DFT results

Q: What does DFT-PBEsol give for V3C2 in Cmcm?
A: The volume of the unit cell is 190.2 Å³ and the number of atoms in the cell is 20.

Task: estimate the rVV10 result for GeAs2S2Te2 in R3m.
Answer: volume of the conventional unit cell (hexagonal axes, 21 atoms) 521.2 Å³ and volume per atom 24.82 Å³